DFT results

We ran rev-vdW-DF2 on trigonal Ga2Zn2O5 (space group P-3m1, no. 164) and found that its lowest Γ-point phonon frequency excluding acoustic modes (imaginary reported as negative) is 45.71 cm^-1.

When tetragonal ordered Hf0.5Ti1.5As (space group I4mm, no. 107) is calculated with r2SCAN, the elastic constant C11 is 212 GPa, the elastic constant C12 is 122 GPa, the elastic constant C13 is 95.7 GPa, the elastic constant C33 is 280 GPa, the elastic constant C44 is 60.6 GPa and the elastic constant C66 is 126 GPa.

We ran PET-OMAD-S (machine-learned potential) on tetragonal TaV2Ge2 (space group P4/mbm, no. 127) and found that its average volume per atom is 14.5 Å^3/atom.

We ran HSE06 on ScSi2 (space group Cmcm) and found that its lowest Γ-point phonon frequency excluding acoustic modes (imaginary reported as negative) is 161.0 cm^-1.

We ran r²SCAN+rVV10 on orthorhombic MnUTe3 (space group Cmcm, no. 63) and found that its Fermi-level DOS including spin-orbit effects is 0.53 per eV per atom.

When a PrCd(110) (Pm-3m) contact to K2MgH4(001) (I4/mmm) is calculated with r²SCAN+rVV10 with HSE06 band edges (remark: this method failed a lab check: a barrier's change between two metals on one substrate; 4f levels left out), the electron injection barrier is 1.59 eV and the hole injection barrier is 3.02 eV.

We ran r2SCAN on cubic Mg3Al2Si3O12 (space group Ia-3d, no. 230) (at 300 K) and found that its CV per unit volume is 2.89 MJ/(m³ K) and its third-order force as a percentage of the second-order force for classical thermal displacements is 12.

When the (010) surface of orthorhombic MgGeN2 (space group Pna21) is calculated with r2SCAN, the surface electron affinity at the semilocal level is 2.59 eV and the surface semilocal ionization energy is 5.93 eV.

When monoclinic Mg5Rh (space group C2/m, no. 12) is calculated with r2SCAN, the L* is 85, the redness (a*) is -1, the colour coordinate b* is -3 and the chroma C* is 3.

We ran r²SCAN+rVV10 on tetragonal BaPd2GeSe4 (space group I-42m, no. 121) and found that its Ba 5p electron count per atom (filled states) is 6.0, its band center ε_5p − EF of occupied Ba states is -12.99 eV, its Pd 4d electron count per atom (filled states) is 9.2, its band center ε_4d − EF of occupied Pd states is -2.34 eV, its Ge 4s electron count per atom (filled states) is 1.4 and its band center ε_4s − EF of occupied Ge states is -9.86 eV.

When Ca2CuAgMnO2S2 (space group I-4m2) is calculated with PBEsol, the density ρ is 5.033 g/cm3, the mean NN distance is 2.353 Å, the lattice parameter along the a axis is 3.880 Å, the cell length c is 17.64 Å and the average distance from the Mn site to its 4 nearest neighbors is 1.940 Å.

We ran r²SCAN+rVV10 on orthorhombic RbZnPuTe3 (space group Cmcm, no. 63) and found that its electric field gradient (EFG) Vzz at rubidium nuclei is -0.189 ×10²¹ V/m², its asymmetry parameter of the electric field gradient at Rb is 0.33, its magnitude of the Rb quadrupole coupling constant is 0.611 MHz, its highest-frequency Rb NQR line is 0.311 MHz, its electric field gradient (EFG) Vzz at zinc nuclei is -3.13 ×10²¹ V/m² and its asymmetry parameter of the electric field gradient at Zn is 0.47.

When O3-potassium chromium disulfide (at 300 K) is calculated with r2SCAN, the a-axis phonon thermal conductivity κph is 12 W m⁻¹ K⁻¹, the κph ∥ b is 12 W m⁻¹ K⁻¹ and the lattice thermal conductivity along [001] is 5.4 W m⁻¹ K⁻¹.

We ran HSE06 on monoclinic K3PdSc2O6 (space group C2/m, no. 12) and found that its largest unsigned sphere-projected magnetic moment among palladium sites is 0.56 Bohr magnetons and its largest unsigned sphere-projected magnetic moment among oxygen sites is 0.17 Bohr magnetons.

We ran r2SCAN on orthorhombic Li2PdP2O7 (space group Imma, no. 74) and found that its energy above the convex hull is 7 meV per atom, its E_coh is 4.97 eV atom⁻¹ and its density ρ is 3.27 g/cm3.

We ran PBEsol on tetragonal Cs2HfBr5I (space group I4mm, no. 107) (+2% biaxial strain in the (110) plane, other dimensions held) (remark: doubtful) and found that its effective mass of electrons is 1.41 m_e.